Computed values

Crystal	Space group	Method	Result
CdF2·H2O	C2	r²SCAN+rVV10	unit cell volume 250.3 Å³; number of formula units Z 4
trigonal Zn2Cr2Ti2O9	P-3c1, No. 165	PBE+U	unit cell volume 316.2 Å³; number of atoms in the cell 30
trigonal CaBi2O6	P-31m, No. 162	DFT-PBEsol	unit cell volume (Z = 1) 132.3 Å³
tetragonal Ti2Ge	I4/mcm, No. 140	DFT (r2SCAN)	unit cell volume (Z = 4) 193.8 Å³
rhombohedral RhCoPt2	R-3m, No. 166	DFT-PBEsol	unit cell volume (hexagonal axes, 12 atoms) 164.2 Å³; volume per atom 13.68 Å³
tetragonal HfGeO4	I4_1/amd, No. 141	MS2	unit cell volume 274.7 Å³; number of formula units Z 4
cubic ordered AlW0.5Mo0.5	Fm-3m, No. 225	PET-MAD-S 1.6 (machine-learned potential)	unit cell volume (16 atoms) 239.7 Å³
monoclinic AlInGa2As4	Pm, No. 6	revPBE+D3(BJ)	unit cell volume 190.5 Å³; number of formula units Z 1
orthorhombic V2O5	Pnma, No. 62	r²SCAN+rVV10	unit cell volume (28 atoms) 339.9 Å³
orthorhombic Ti2W10AlCu3	Fmm2, No. 42	DFT (r2SCAN)	unit cell volume 960.1 Å³; number of atoms in the cell 64
rhombohedral Sc6TeO12	R-3, No. 148	DFT (r2SCAN)	unit cell volume (hexagonal axes) 647.5 Å³; number of formula units Z 3
orthorhombic TiSi2O6	C222, No. 21	optB88-vdW	unit cell volume (Z = 2) 283.8 Å³
MoSeTe	P-3m1	rev-vdW-DF2	unit cell volume (Z = 2) 137.2 Å³
tetragonal HgBr	I4/mmm, No. 139	HSE06+D3	unit cell volume 255.5 Å³; number of atoms in the cell 8
hexagonal GaP	-	DFT (LDA)	unit cell volume 78.82 Å³; number of atoms in the cell 4
tetragonal Zr2SiAsS2	P-4m2, No. 115	DFT (r2SCAN)	unit cell volume 105.8 Å³; number of atoms in the cell 6